Simulation summary

According to r2SCAN, Sr4RhGa3 in No. 25 has a unscreened plasma energy of free electrons of 2.61 eV, a least unscreened plasma energy over polarisations of 2.00 eV, a lowest plasmon of 10.32 eV, a plasmonic quality −ε1/ε2 at 633 nm of 0.12, a sunlight absorbed by an opaque piece of 47 % and a daylight through a 10 nm film of 37 %.
At the r2SCAN level, Ba3Pt2Zn4 in No. 12 shows a unscreened plasma energy of free electrons of 3.81 eV, a least unscreened plasma energy over polarisations of 3.25 eV, a lowest plasmon of 6.33 eV, a plasmonic quality −ε1/ε2 at 633 nm of 0.57, a sunlight absorbed by an opaque piece of 41 % and a daylight through a 10 nm film of 41 %.
At the r2SCAN level, Sr2LaPd4Ge4 in No. 71 shows a unscreened plasma energy of free electrons of 3.71 eV, a least unscreened plasma energy over polarisations of 2.16 eV, a lowest plasmon of 12.65 eV, a plasmonic quality −ε1/ε2 at 633 nm of 0.48, a sunlight absorbed by an opaque piece of 43 % and a daylight through a 10 nm film of 45 %.
According to r2SCAN, TiGaGe in Cmcm has a unscreened plasma energy of free electrons of 4.54 eV, a least unscreened plasma energy over polarisations of 3.88 eV, a lowest plasmon of 17.15 eV, a sunlight absorbed by an opaque piece of 45 %, a daylight through a 10 nm film of 18 % and a width of hyperbolic range of 0.00 eV.
According to r2SCAN, Ni2ZnAs in No. 14 has a unscreened plasma energy of free electrons of 3.08 eV, a least unscreened plasma energy over polarisations of 2.74 eV, a lowest plasmon of 18.32 eV, a plasmonic quality −ε1/ε2 at 633 nm of 0.01, a sunlight absorbed by an opaque piece of 44 % and a daylight through a 10 nm film of 26 %.
At the r2SCAN level, PrZn5 in P6/mmm shows a unscreened plasma energy of free electrons of 4.47 eV, a least unscreened plasma energy over polarisations of 4.17 eV, a lowest plasmon of 12.70 eV, a sunlight absorbed by an opaque piece of 41 %, a daylight through a 10 nm film of 17 % and a width of hyperbolic range of 0.00 eV.
At the r2SCAN level, Sr3Zn2Ga9 in Immm shows a unscreened plasma energy of free electrons of 4.49 eV, a least unscreened plasma energy over polarisations of 3.94 eV, a lowest plasmon of 12.92 eV, a plasmonic quality −ε1/ε2 at 633 nm of 0.09, a sunlight absorbed by an opaque piece of 34 % and a daylight through a 10 nm film of 15 %.
At the r2SCAN level, Y3Mg2Cu7 in No. 166 shows a unscreened plasma energy of free electrons of 4.27 eV, a lowest plasmon of 12.40 eV, a plasmonic quality −ε1/ε2 at 633 nm of 0.85, a sunlight absorbed by an opaque piece of 32 %, a daylight through a 10 nm film of 38 % and a width of hyperbolic range of 0.00 eV.